Computed values

| Formula | Symmetry | Theory | Magnetisation [T] |
|---|---|---|---|
| Mn3Cr3V2O16 | P1 | r²SCAN+U | 0.79 |